Simulation summary

compound; space group; theory; result
Ba2CuO2Br; R-3m, #166; r2SCAN+rVV10; "average on-site harmonic force constant for barium 99 N/m; average on-site harmonic force constant for copper 215 N/m; average on-site harmonic force constant for oxygen 154 N/m; average on-site harmonic force constant for bromine 40 N/m"
EuF3; Pnma; r2SCAN; "average on-site harmonic force constant for europium 229 N/m; average on-site harmonic force constant for fluorine 100 N/m"